Computed values

r2SCAN gives PtCuS2 (Pmna) a width of the energy range where the principal components of Re ε differ in sign of 0.00 eV and an average interband contribution to Im(ε) in the 800–2500 nm range of 3.8. r2SCAN predicts that Ga5AgCo4 (P4/mmm) has a width of the energy range where the principal components of Re ε differ in sign of 0.00 eV and an average interband contribution to Im(ε) in the 800–2500 nm range of 24. r2SCAN predicts that Ag7Pd5Sr (Imm2) has a width of the energy range where the principal components of Re ε differ in sign of 0.00 eV and an average interband contribution to Im(ε) in the 800–2500 nm range of 37. r2SCAN predicts that Au2YCa (Amm2) has a width of the energy range where the principal components of Re ε differ in sign of 0.00 eV and an average interband contribution to Im(ε) in the 800–2500 nm range of 43.